Calculated properties

formula & space group & case & theory & result \\
\hline
Sn0.619Hf0.381O2 & P42/mnm & random alloy & HSE06 & theoretical E_g^SOC 3.92 eV; theoretical band gap bowing parameter -0.08 eV \\
AgCuLa₂O₂Te₂ & P-4m2 & - & r2SCAN shifted to the HSE06 gap & theoretical offset of the absorption onset above the band gap 0.26 eV; direct absorption edge (α = 10 μm⁻¹) 3.15 eV; α_direct at λ = 589 nm 0.00 per μm; ideal solar cell efficiency for a 0.5 μm thick absorber with direct absorption only 8.1 % \\